First-principles data

According to r2SCAN meta-GGA, IrRuFeGe (space group F-43m) has a volume of 13.5 Å³/atom.
At the PET-OMAD-S (machine-learned potential) level, Cd3SrC4N8 (space group R-3m) shows an elastic constant C44 of 13.53 GPa, a highest zone-centre vibration of the computed cell of 2037 cm⁻¹, an energy of mixing from CdCN2 and SrCN2 in the R-3m structure of 11.33 meV/atom, a Poisson's ratio (Hill average) of 0.372, a longitudinal speed of sound in a polycrystal of 5.094 km/s and a transverse speed of sound in a polycrystal of 2.301 km/s.
At the r2SCAN meta-GGA level, Nb7Sr6O21 (space group R-3) shows an energy of formation of -3.12 eV/atom.
At the r2SCAN meta-GGA level, CuFe8Nb3 (space group R3m) shows a shear modulus of 88.9 GPa, a Young's modulus of 224 GPa, a Poisson ratio of 0.26, a density of 8.29 g/cm³, a hydrostatic bulk modulus of 156 GPa and a universal anisotropy index of 0.32.
According to r²SCAN+U, VCoCa2O6 (space group P21/m) has a hole mass (along b) of 0.54 m_e, a hole mass (at 3° from c) of 4.1 m_e and a hole mass (at 3° from the normal to the bc plane) of 10 m_e.
At the r²SCAN+SOC level, Au2MgSc (space group P4/mmm) shows a volume of 18.4 Å³/atom.
At the r²SCAN+rVV10 level, Ba5SbP2 (space group I4/mcm) shows an elastic constant (C11) of 59.9 GPa, an elastic constant (C12) of 20.0 GPa, an elastic constant (C13) of 16.0 GPa, an elastic constant (C33) of 47.6 GPa, an elastic constant (C44) of 17.7 GPa and an elastic constant (C66) of 24.1 GPa.
According to r2SCAN meta-GGA, UNiGa (space group P-62m) has a net moment of 0.00 μB/atom. Experiment gives it a saturation moment per atom of 0.433 μB (single crystal, along c).